Computed values

## LaIrSbO6 (P312, #149)
vdW-DF2 results
net moment: 0.99 μB/formula unit

## Mg4Rh7As6 (Im-3m, #229)
r²SCAN results
magnetic moment per formula unit: 0.00 μB